PET-OMat-S (machine-learned potential) gives ZrSi2 (Cmcm) a volume of the conventional unit cell of 202.1 Å³ and a number of formula units Z of 4. LDA gives ordered Sb0.5As1.5Ga (Imm2) (remark: doubtful: it relaxed to a cell whose proportions differ from the given one's by over 8%) a volume of the conventional unit cell of 281.0 Å³ and a number of atoms in the cell of 12. CHGNet 0.3.0 (machine-learned potential) gives antifluorite magnesium stannide (Fm-3m) a volume of the conventional unit cell (12 atoms) of 316.3 Å³ and a volume per atom of 26.36 Å³. PET-OMAD-S (machine-learned potential) predicts that ZrSi2C2Sn (P3m1) has a volume of the conventional unit cell of 92.78 Å³ and a number of atoms in the cell of 6. PET-MAD-S 1.6 (machine-learned potential) predicts that W4NS (I-4m2) has a volume of the conventional unit cell (12 atoms) of 165.8 Å³. r²SCAN gives BaMgGa4 (P6/mmm) a volume of the conventional unit cell (6 atoms) of 137.1 Å³. r²SCAN predicts that NaGe2N3 (Cc) has a volume of the conventional unit cell of 287.8 Å³ and a number of formula units Z of 4. r²SCAN predicts that Co4Ga3Ge (P4/mmm) has a volume of the conventional unit cell (8 atoms) of 93.84 Å³. r²SCAN predicts that WMo7 (Fm-3m) has a volume of the conventional unit cell of 508.5 Å³ and a number of formula units Z of 4. r²SCAN gives Pb2ZrTiO6 (PZT 50/50) (P4mm) a volume of the conventional unit cell of 137.9 Å³, a number of atoms in the cell of 10 and a volume per atom of 13.79 Å³. PET-OMat-S (machine-learned potential) gives Mg2Cd2Se3Te (Pm) a volume of the conventional unit cell of 239.7 Å³, a number of atoms in the cell of 8 and a volume per atom of 29.96 Å³. r²SCAN gives Sc3Ru2Cd (P4/mmm) a volume of the conventional unit cell (6 atoms) of 109.1 Å³.